First-principles data

## zinc tungsten selenide (ZnWSe4) (Cc, No. 9)
r2SCAN meta-GGA results
remark: doubtful: it includes the strain energy of another functional's geometry
total-energy difference E − E(ordered P2/c): -35.14 meV atom⁻¹